Simulation summary

formula & symmetry & case & theory & remark & result & lab value \\
\hline
hexagonal MnGe & P6/mmm & - & DFT-HSE06 & doubtful & lowest ω_opt(Γ) (< 0 if imaginary) 78.69 1/cm & - \\
monoclinic ordered Ga0.8Al0.2 & C2/m & - & DFT-PBEsol & - & lowest ω_opt(Γ) (< 0 if imaginary) 73.70 1/cm & - \\
orthorhombic Ti3SeS & Cmcm & - & DFT-r2SCAN & - & lowest ω_opt(Γ) (< 0 if imaginary) 92.95 1/cm & - \\
RhCu2Ga & P4/mmm & +3% uniaxial strain along [110], other dimensions held & DFT-r2SCAN & - & lowest ω_opt(Γ) (< 0 if imaginary) 136.4 1/cm & - \\
orthorhombic Sr2Zn3 & Immm & - & MACE-MPA-0 (machine-learned potential) & - & lowest ω_opt(Γ) (< 0 if imaginary) 52.82 1/cm & - \\
MnPd3Ag4 & Immm & - & MACE-MPA-0 (machine-learned potential) & - & lowest ω_opt(Γ) (< 0 if imaginary) 70.68 1/cm & - \\
Ti2PtAl3 & Cmmm & - & DFT-r2SCAN & - & lowest ω_opt(Γ) (< 0 if imaginary) 117.4 1/cm & - \\
Hf4Si2CO & P-3m1 & - & SOGGA & - & lowest ω_opt(Γ) (< 0 if imaginary) 66.07 1/cm & - \\
NaAgTe & Cmme & - & DFT-r2SCAN & doubtful: it relaxed to a cell whose proportions differ from the given one's by over 8% & lowest ω_opt(Γ) (< 0 if imaginary) 39.88 1/cm & - \\
tetragonal Mg2PbGeAs4 & I-4 & - & WC & - & lowest ω_opt(Γ) (< 0 if imaginary) 52.15 1/cm & - \\
hexagonal Na2AgCuTe2 & P-6m2 & - & PET-MAD-S 1.6+D3(BJ) (machine-learned potential) & - & lowest ω_opt(Γ) (< 0 if imaginary) -38.70 1/cm & - \\
monoclinic Pt3Cu7 & Cm & - & EAM (force field) & - & lowest ω_opt(Γ) (< 0 if imaginary) 66.56 1/cm & - \\
tetragonal Ti2N2S & I4/mmm & on the lattice of Hf2N2S & PET-OMAD-S (machine-learned potential) & - & lowest ω_opt(Γ) (< 0 if imaginary) 106.2 1/cm & - \\
tetragonal WPtAg & P4/nmm & +2.4% biaxial strain in the (001) plane, other dimensions held & DFT-PBEsol & - & lowest ω_opt(Γ) (< 0 if imaginary) 30.39 1/cm & - \\
beta-NiAl & - & +2.25% shear strain between [001] and [110] & PET-OMAD-S (machine-learned potential) & - & lowest ω_opt(Γ) (< 0 if imaginary) 281.8 1/cm & - \\
TeSe3O & P1 & +2% biaxial strain in the (010) plane & MACE-MPA-0 (machine-learned potential) & - & lowest ω_opt(Γ) (< 0 if imaginary) 28.07 1/cm & - \\
trigonal TiPtZn & P-3m1 & - & DFT-PBEsol & - & lowest ω_opt(Γ) (< 0 if imaginary) 57.11 1/cm & - \\
Co2PtNiAl2 & P4mm & - & DFT-r2SCAN & - & lowest ω_opt(Γ) (< 0 if imaginary) 111.6 1/cm & - \\
rhombohedral In3Al2N4As & R3m & -3% biaxial strain in the (10-10) plane, other dimensions held & PET-OMat-S (machine-learned potential) & - & lowest ω_opt(Γ) (< 0 if imaginary) 35.75 1/cm & - \\
Heusler-type Mn3Si & - & -2.4% uniaxial strain along [001] & PET-OMat-S (machine-learned potential) & - & lowest ω_opt(Γ) (< 0 if imaginary) 226.4 1/cm & - \\
Mg2YSi2 & P4/mmm & -0.8% biaxial strain in the (001) plane & PET-OMAD-S (machine-learned potential) & - & lowest ω_opt(Γ) (< 0 if imaginary) 138.0 1/cm & - \\
Sc6YInO12 & R-3 & - & HSEsol & - & lowest ω_opt(Γ) (< 0 if imaginary) 117.3 1/cm & - \\
orthorhombic CdBe3S3Se & Pmm2 & - & DFT-r2SCAN & - & lowest ω_opt(Γ) (< 0 if imaginary) 68.20 1/cm & - \\
Cd2HfZn3 & P4/mmm & - & DFT-r2SCAN & - & lowest ω_opt(Γ) (< 0 if imaginary) 60.43 1/cm & - \\
tetragonal YScAl2N4 & P4mm & - & DFT-r2SCAN & - & lowest ω_opt(Γ) (< 0 if imaginary) -236.5 1/cm & - \\
cotunnite (PbCl2) & Pnma & +2.25% shear strain between [010] and [100] & DFT-r2SCAN & - & lowest ω_opt(Γ) (< 0 if imaginary) 24.53 1/cm; relative permittivity εr (electronic contribution, averaged over directions) 4.557; directionally averaged long-wavelength refractive index 2.135 & unstrained PbCl2 (Pnma): electronic permittivity = 4.5 (square of refractive index); unstrained PbCl2 (cotunnite, Pnma): refractive index = 2.217 (at 589 nm) \\
orthorhombic ordered Si0.5Ge0.5 & Amm2 & on the lattice of SiSn & DFT-HSE06 & - & lowest ω_opt(Γ) (< 0 if imaginary) 87.30 1/cm & - \\
orthorhombic Ca2RuIrGaSi & Pmm2 & +2.25% shear strain between [010] and [100] & DFT-r2SCAN & - & lowest ω_opt(Γ) (< 0 if imaginary) 129.6 1/cm & - \\
Ta2NbAsP2 & Amm2 & - & DFT-r2SCAN & - & lowest ω_opt(Γ) (< 0 if imaginary) 132.8 1/cm & - \\
monoclinic Cu2ZnSnSe3Te & Cm & +2.4% biaxial strain in the (001) plane & DFT-PBEsol & - & lowest ω_opt(Γ) (< 0 if imaginary) 53.43 1/cm & - \\
delta′-NbN & - & -1.6% uniaxial strain along [0001] & HSE12 & - & lowest ω_opt(Γ) (< 0 if imaginary) 190.7 1/cm & - \\
Bi3SbSe6 & R3m & - & rVV10 & - & lowest ω_opt(Γ) (< 0 if imaginary) 18.90 1/cm & - \\